compound; symmetry; system; method; result
LaLuF₆; Amm2; -; a learned potential, which relaxed it where DFT didn't; "volume, as a learned potential alone relaxes it 12.73 Å³ per atom; formation energy, as a learned potential alone relaxes it -4.387 eV per atom; energy above rivals, as a learned potential alone relaxes it 72 meV per atom"
RbMnTe₂; I-4m2; -; HSE06; calculated band gap 0.0 eV
BaPb₂As₂; P-3m1; -; PBEsol; "density 7.348 g/cm³; mean distance to the nearest neighbour 2.970 Å; lattice constant a 5.168 Å; lattice constant c 6.853 Å; mean distance from the Pb site to its 4 nearest neighbours 3.003 Å"
ordered Sb₂Se₁.₅S₁.₅; Pmn2₁; nanosheet, 1 layer thick; PBE+D3(BJ); cleavage energy 0.6 J/m2